PBEsol run on ordered AlP0.5As0.5 in P-4m2 finished: cell length a = 3.943 Å, c-axis lattice parameter = 11.14 Å, crystal density = 3.064 g/cm3, ⟨dNN⟩ = 2.407 Å